GdVO$_3$ (P-1, #2) by r2SCAN+U -> average gadolinium spin moment with its induced spin polarisation included 7 Bohr magnetons, average vanadium spin moment with its induced spin polarisation included 2 Bohr magnetons
Ca$_{0.8}$Ta$_{0.2}$O$_{1.11}$N$_{0.12}$/GaN insulator-semiconductor interface by dielectric-dependent PBE0 (remark: a learned potential made the glass) -> calculated energy gap of the insulator 4.711 eV